## Sr3Ca5 (R-3m), (11-20) surface, 10.0 Å film
r²SCAN+SOC results
surface energy: 0.50 J/m2